LaPtAlO$_6$ [P312] by r2SCAN (remark: without LO-TO splitting) => maximum zone-center phonon frequency (no LO-TO splitting) 703 cm^-1
Sc8IrGa3 [P63mc] by r2SCAN => interband ε$_2$ at 0.5 eV 52, interband ε$_2$ at 0.75 eV 38, interband ε$_2$ at 1 eV 29, interband ε$_2$ at 1.25 eV 33, interband ε$_2$ at 1.5 eV 31, interband ε$_2$ at 2 eV 20
La6Ir2SeS3 [C2/m], 193Ir Mössbauer spectrum by r2SCAN+rVV10 => Ir isomer shift δ (vs. Ir metal) 3.83 mm/s
RbLi2O3 [Imm2] by vdW-DF2 => ΔE$_f$ -1.50 eV atom⁻¹
LaCdSbO [P4/nmm] by r2SCAN => E above hull 0.0 meV/atom, atomisation energy per atom 4.52 eV atom⁻¹, calculated density 6.98 g cm⁻³, formation energy per atom including spin-orbit coupling -1.919 eV atom⁻¹
Ag$_3$Cd$_2$ [C2/m] by r2SCAN => mean atomic volume 18.4 Å³/atom
YMgRu [P-62m] by r2SCAN => interband ε$_2$ at 3 eV 13, interband ε$_2$ at 5 eV 4.7
C7H5CuN6S [P21/c] by r2SCAN+rVV10 shifted to the HSE06 gap => theoretical absorption onset relative to the band gap 0.06 eV, direct absorption edge (α = 10 μm⁻¹) 2.68 eV, α at 589 nm (direct transitions only) 5.9 per μm, ideal solar cell efficiency η (thickness L = 0.5 μm, direct absorption) 26.0 %
Nb$_3$Cr [P4/mmm] by r2SCAN => density of states N(E) averaged over approximately E$_F$ ± 0.2 eV 1.133 states/eV per atom, Fermi-surface average of v$_F$ 4.632 10⁵ m/s
Ba$_2$SrCdS$_4$ [P2/m] by MS-B86bl => theoretical minimum direct band gap 2.173 eV
Ba2NdCu2NbO8 [No. 123] by r2SCAN => m$_e$* 0.98 m_e
La$_2$MgS$_4$ [Pnma] by r2SCAN+rVV10 => phonon free energy at 50 K 34 meV/atom, phonon free energy at 100 K 30 meV/atom, phonon free energy at 200 K 12 meV/atom, phonon free energy at 298 K -17 meV/atom, phonon free energy at 600 K -147 meV/atom, phonon free energy at 1000 K -379 meV/atom
La$_2$Pt$_6$AlB [I4mm] by r2SCAN => elastic stiffness constant C$_{11}$ 213 GPa, elastic stiffness constant C$_{12}$ 112 GPa, elastic stiffness constant C$_{13}$ 118 GPa, elastic stiffness constant C$_{33}$ 231 GPa, elastic stiffness constant C$_{44}$ 52.2 GPa, elastic stiffness constant C$_{66}$ 52.9 GPa
Fe$_2$RuRhPt$_2$ [P4mm], 1 + 1 superlattice by LDA (remark: not the ground state) => density of states N(E) averaged over approximately E$_F$ ± 0.4 eV 1.210 states/eV per atom, spin polarization near the Fermi level 12.02 %, largest local spin magnetic moment μ$_{spin}$ 2.239 μ_B, MCA energy (positive for easy-axis anisotropy) 0.109 meV/atom, magneto-crystalline anisotropy energy (MAE) per volume (positive values favour an easy axis) 1.359 MJ/m³, orbital contribution to the magnetic moment of the most magnetic element 0.059 μ_B
CoPtAl$_5$ [Cm], on the lattice of CoNiAl5 by SCAN => density of states N(E) averaged over approximately E$_F$ ± 0.2 eV 0.323 states/eV per atom
Cu2HfGa [P63/mmc] by r2SCAN (remark: metallic, and in good metals electrons carry most of the heat) => Pugh's ratio B/G 2.17, longitudinal sound velocity 4.77 km s⁻¹, speed of sound (transverse waves) 2.55 km s⁻¹, average acoustic velocity 2.85 km s⁻¹, θ$_{Debye}$ 345 K, theoretical minimum κ$_L$ 0.91 W/m·K
Cu2MnInS4 [I-42m] by r2SCAN => ⟨ε$_2$^inter⟩ (800–2500 nm) 4.0
Ca$_2$Pd$_4$GaSi$_3$ [P$\bar{4}$m2] by r2SCAN => elastic stiffness constant C$_{11}$ 161 GPa, elastic stiffness constant C$_{12}$ 64.0 GPa, elastic stiffness constant C$_{13}$ 102 GPa, elastic stiffness constant C$_{33}$ 155 GPa, elastic stiffness constant C$_{44}$ 41.7 GPa, elastic stiffness constant C$_{66}$ 26.9 GPa
Ti$_3$NiAl$_2$O [Fd$\bar{3}$m], (110) face, half a plane of Al termination above Ti$_2$NiAl$_2$O by r2SCAN => work function Φ 3.94 eV
Hf$_3$CdB$_4$ [P$\bar{6}$m2] by r2SCAN => calculated density 11.18 g cm⁻³, decomposition energy (negative if stable) 22 meV/atom, atomisation energy per atom 6.42 eV atom⁻¹, density of states at the Fermi energy 0.19 per eV per atom
AgCuHgSnSe$_4$ [I$\bar{4}$] by HSE06 => theoretical minimum direct energy gap 0.26 eV
PbTh(PO$_4$)$_2$ [P$\bar{1}$] by r2SCAN shifted to the HSE06 gap + spin-orbit coupling => refractive index at 589 nm at 37° to the c axis 1.88, index of refraction at 39° to the b-axis for a wavelength of 589 nm 1.89, index of refraction at 589 nm along a principal axis tilted 6° from a 1.92
TaV$_5$C$_3$ [C2/m] by r2SCAN => mean atomic volume 11.6 Å³/atom
FrRuCl$_6$ [R$\bar{3}$m] by r2SCAN+rVV10 shifted to the HSE06 gap => theoretical absorption onset relative to the band gap 0.30 eV, direct absorption edge (α = 10 μm⁻¹) 2.05 eV, α at 589 nm (direct transitions only) 14 per μm, ideal solar cell efficiency η (thickness L = 0.5 μm, direct absorption) 22.7 %